Computed values

We ran r²SCAN on W3Mo5 [Pmm2] and found that its permittivity at 633 nm (ε1) is 4.2 and its permittivity at 633 nm (ε2) is 30.

When ordered Ba3.5Ca0.5Cd [P1] is calculated with GGA-PBEsol, the bulk modulus is 13 GPa.

When Sc3PdPt2 [P-3m1] is calculated with r²SCAN, the permittivity at 633 nm (ε1) is -5.5 and the permittivity at 633 nm (ε2) is 6.8.

We ran r2SCAN+rVV10 on P63mc ZnO(11-20) on P4/nmm TmOI(001) and found that its work of separation is 0.47 J/m², its shortest distance across is 3.01 Å and its interface dipole is 0.98 eV.

We ran r²SCAN on Al4CO4 (aluminium tetraoxycarbide) [Cmc2_1] (at 300 kelvin) and found that its lattice thermal conductivity (a) is 60 W/(m K), its lattice thermal conductivity (b) is 37 W/(m K) and its lattice thermal conductivity (c) is 46 W/(m K).

When C12H6O4S2 [P2_1/c] is calculated with r2SCAN+SOC, the r2SCAN gap with the coupling is 2.35 eV.

When ordered Ba0.4Sr0.6O [R-3m] is calculated with r²SCAN, the volume is 18.4 Å³/atom.

We ran r²SCAN on In4La3Sr [P4/mmm] and found that its colour CIELAB (L*) is 84, its colour CIELAB (a*) is -4, its colour CIELAB (b*) is 5 and its colour CIELAB (C*) is 6.

When AuK4Cl3 [Pm-3m] is calculated with PET-MAD-S 1.6 (machine-learned potential), the longitudinal speed of sound in a polycrystal is 3.243 km/s, the transverse speed of sound in a polycrystal is 1.917 km/s and the elastic Debye temperature is 197.9 K.

We ran r²SCAN on ordered Ge0.25Si0.75O2 [Cmmm] (remark: without LO-TO splitting) and found that its top optical phonon is 933 cm-1.

When Y7GdO12 [I2_12_12_1] is calculated with r²SCAN, the effective density of valence states at 300 K is 2.8e+20 per cm³, the distance to the next valence band of its spin is 0.00 eV and the distance to the valence top of the other spin is 0.16 eV.

When Ca2BaO3 [P-3m1] is calculated with HSE06, the calculated least direct gap is 4.07 eV.